Computed values

| Formula | Space group | Theory | Total magnetic moment per atom [μB/atom] |
|---|---|---|---|
| MnWMoO6 | Pc, monoclinic | r²SCAN+U | 0.33 |
| Na2PdO3 | C2/m, monoclinic | r2SCAN | 0.00 |